Within optB88-vdW, Al3Co2Ti3 in P-62m is found to have a conventional cell volume (8 atoms) of 117.0 Å³.

Within GGA-PBEsol, CSi5 in P-3m1 is found to have a conventional cell volume (Z = 2) of 212.9 Å³.